Ru4BeSn7 (Cm), middle pair / TM (remark: doubtful: it includes the strain energy of another functional's geometry) / pair association energy (negative favors association): -0.269 eV
SrMo15 (R-3m), close pair / r²SCAN (remark: doubtful) / pair association energy (negative favors association): -0.716 eV